Computed values

Calculations on TiF2Br2 (space group Cmmm) with PET-MAD-S 1.6+D3(BJ) (machine-learned potential) yield a unit cell volume (Z = 2) of 243.4 Å³.
Calculations on Pt4Ge2SiB (space group P21) with DFT (PBEsol) yield a unit cell volume (16 atoms) of 237.6 Å³ and a volume per atom of 14.85 Å³.
Calculations on Ti6Nb2Si7Ge (space group Pmmm) with PET-MAD-S 1.6 (machine-learned potential) yield a unit cell volume of 239.5 Å³ and a number of formula units Z of 1.
With SCAN+rVV10, we obtain for AlScN2 (space group R-3m) a unit cell volume (hexagonal axes) of 117.3 Å³, a number of formula units Z of 3 and a volume per atom of 9.779 Å³.
With DFT (PBEsol), we obtain for Bi4Ir4TeS3 (space group R3) a unit cell volume (hexagonal axes) of 730.8 Å³, a number of atoms in the cell of 36 and a volume per atom of 20.30 Å³.
With HSE06 hybrid DFT, we obtain for V2WC3 (space group Cm) a unit cell volume of 114.0 Å³ and a number of atoms in the cell of 12.
Calculations on TiZrAs (space group I4/mmm) with rMS-RPBEl yield a unit cell volume (Z = 4) of 212.7 Å³.
Calculations on Zn5S3Te2 (space group I-4m2) with PET-OMat-S (machine-learned potential) yield a unit cell volume of 473.6 Å³ and a number of formula units Z of 2.
Calculations on Zr4PSe5 (space group C2/m) with r2SCAN+rVV10 yield a unit cell volume of 461.6 Å³ and a number of atoms in the cell of 20.
With r2SCAN+D4, we obtain for ScO(OH)·H2O (space group P21) a unit cell volume (14 atoms) of 129.6 Å³.
With r2SCAN meta-GGA, we obtain for Au (gold) (space group P6/mmm) a unit cell volume (1 atom) of 18.87 Å³.
With DFT (PBEsol), we obtain for Mg4Zr4Pd7Pt (space group Cm) a unit cell volume (32 atoms) of 560.9 Å³ and a volume per atom of 17.53 Å³.
Calculations on SnGeF6 (space group P312) with r2SCAN+rVV10 yield a unit cell volume of 115.3 Å³ and a number of formula units Z of 1.
Calculations on WHfSe5 (space group I4mm) with PET-OMat-S (machine-learned potential) yield a unit cell volume (Z = 2) of 571.1 Å³.
Calculations on Pd2LiAu4 (space group Immm) with DFT (PBEsol) yield a unit cell volume (Z = 2) of 219.7 Å³ and a volume per atom of 15.69 Å³.
Calculations on Ru2GdKO6 (space group P4/mmm) with SevenNet-l3i5 (machine-learned potential) yield a unit cell volume (10 atoms) of 123.7 Å³.